formula	symmetry	case	functional	remark	result	measured
Fe₄Nb₃B₇	Cmcm	-	r2SCAN	-	free-carrier plasma frequency 2.22 eV; rms electron group velocity at EF 2.45 ×10⁵ m/s; ρλ 26.5 ×10⁻¹⁶ Ω m²; lowest Drude plasma frequency 1.91 eV; highest plasma frequency ωp in any direction 2.47 eV; ρλ product along the best axis 21.9 ×10⁻¹⁶ Ω m²	-
NpMg₂Li₃S₆	C2/m	-	r2SCAN	-	Np spin moment magnitude (with SOC) 2.15 Bohr magnetons	-
β-GaSe	P63/mmc	Ru substituting for Ga, 1 in 16	LDA	doubtful: it includes the strain energy of another functional's geometry	substitution energy E_sub 2.8 eV	-
euclase (BeAlSiO₅H)	-	-	PET-OMAD, Reuss's bound at 300 K, on a structure that the potential relaxed and DFT didn't	-	compression modulus 137 GPa	bulk modulus = 159 GPa (euclase, single crystal, isothermal, pressure derivative assumed 4, static compression)
ZrMg	P4/nmm	(100) facet, film 9.2 angstroms in thickness	HSE06	-	N(E) within ~0.2 eV of EF 0.754 states/eV per atom	-
Ru₂VMg	P4/mmm	-	r2SCAN	-	volume-normalised absorption cross-section of a small spherical particle in water over 400–700 nm 8.2 μm²/μm³; volume-normalised absorption cross-section of a small spherical particle in water over 700–1350 nm 4.3 μm²/μm³	-
zinc-blende BePo	-	-	r2SCAN	-	me* (DOS) 0.93 m_0; effective density of states for electrons at T = 300 K 2.3e+19 cm⁻³; energy separation to the next conduction band 0.87 eV; hole effective mass mp* 0.37 m_0; mdh* 1.2 m_0; VB effective density of states at 300 K 3.4e+19 cm⁻³	-
K2Ca2WO6	C2/m	-	r2SCAN	-	calculated band gap 3.9 eV	-
IrGaSrO₅	C2/c	-	r2SCAN	-	nearest-neighbour Ga–O distance 1.82 Å; nearest-neighbour Ir–O distance 1.93 Å; nearest-neighbour Sr–O distance 2.45 Å	-
AlGaNAs	Cm	-	PBEsol	-	lattice constant a 13.38 Å; length of lattice vector b 3.557 Å; c-axis lattice parameter 8.469 Å	-
UO₂I	Cmcm	-	r²SCAN+rVV10	-	mean atoms-in-molecules (AIM) charge on U 2.73 e; mean atoms-in-molecules (AIM) charge on O -1.13 e; mean atoms-in-molecules (AIM) charge on I -0.48 e	-
Na2Ba3HgAs2S2	P-3m1	-	HSE06	-	calculated min. direct gap 1.80 eV; bandgap calculated with spin–orbit coupling (SOC) 1.42 eV	-
monoclinic ZrO₂	P2₁/c	nearest-neighbor Sr_Zr–Al_Zr pair	PBE0	the host may rearrange around Al_Zr–Sr_Zr(-1); the host may rearrange around Sr_Zr(0)	association energy for (Al_Zr-Sr_Zr)[−1] formed from Al_Zr[−1] + Sr_Zr[0] (isolated defects minus complex) 1.65 eV	-
AgBr(100) on top of InSb(100)	-	-	r²SCAN+rVV10	-	work of separation W_sep 0.67 J/m2; minimum distance across the interface d_min 2.70 Å; interface dipole 0.15 eV	-
Ga₂Ru₃Mo	P4/mmm	-	r2SCAN	-	interband contribution to ε2 at 0.5 eV 24; interband contribution to ε2 at 0.75 eV 15; interband contribution to ε2 at 1 eV 16; interband contribution to ε2 at 1.25 eV 22; interband contribution to ε2 at 1.5 eV 23; interband contribution to ε2 at 2 eV 26	-
ordered Ga₀.₅Al₀.₅Sb	R3m	Si_Al defect	HSE06	-	(+1/0) charge transition level above the VBM 1.05 eV; (+1/0) charge transition level below the CBM 0.00 eV	-
Pd(111) on NaF(001) (rock salt structure)	-	-	r²SCAN+rVV10	-	interfacial distance 2.72 Å	-
AgMoO₆P	P2₁/c	-	r2SCAN	-	E_hull 0.0 meV/atom; cohesive energy (E_coh) 5.13 eV per atom; crystallographic density Dx 4.81 g/cm^3	-
BeSiAsP	I2₁2₁2₁	Al_Si defect	HSE06	-	(0/−1) charge transition level above the VBM 0.07 eV; (0/−1) charge transition level below the CBM 1.46 eV	-
ordered Pt₅Si₀.₅Ge₀.₅	P1̄	-	PBEsol	-	lowest zone-center optical phonon frequency (negative if imaginary) 21.09 cm⁻¹	-
MoK₆P₄	P6₃mc	-	r²SCAN+rVV10	-	E_hull 0.0 meV/atom; cohesive energy (E_coh) 2.89 eV per atom; crystallographic density Dx 2.21 g/cm^3	-
Ru₃Ca₂O₈	C2/m	-	r2SCAN	-	C11 193 GPa; C12 86.3 GPa; C13 90.2 GPa; C22 270 GPa; C23 111 GPa; C33 200 GPa	-
ordered ZnGe₀.₅Si₀.₅As₂	I4̄	-	r²SCAN+SOC	The undoped crystal's own electrons and holes change the coefficient by 10 μV/K or more up to 10¹⁸ per cm³ at 900 K, and the second set's often at heavier doping and lower temperature too. Those values hang on the gap, and on giving electrons and holes the same relaxation time. r2SCAN usually makes a gap too narrow. HSE06 gives these bands a gap of 1.34 eV	undoped Seebeck coefficient at 600 K -284 uV/K; undoped Seebeck coefficient at 900 K -170 uV/K	-
Cu₂Fe₃Rh₂Ir	Fmmm	-	PBEsol	-	N(E) within ~0.2 eV of EF 0.903 states/eV per atom; spin polarization near the Fermi level -17.20 %; maximum site-projected spin moment 2.840 Bohr magnetons	-